First-principles data

- orthorhombic Ni2GaO2(BO3) (Pbam): r2SCAN+U magnetic moment per atom 0.0 Bohr magnetons per atom
- cubic yttrium sesquioxide (Ia-3), Si(Y) defect: r²SCAN (remark: some electrons of Si_Y(-2) may be the host's own) (-1/-2) thermodynamic transition level above the valence band edge 4.70 eV
- trigonal In3P2As (P-3m1), under uniaxial strain of +1% in the [0001] direction: HSE06 calculated electronic band gap 0.0 eV
- Sb2S2Se (R-3m), -1.5% biaxial strain in the (0001) plane: HSE06+D3 (remark: without LO-TO splitting) highest phonon wavenumber at q = 0 (without LO–TO splitting) 305 1/cm